CsFeMoO5 (Pnma)
functional: r²SCAN
cell volume V (Z = 4): 676.2 Å³
volume per atom: 21.13 Å³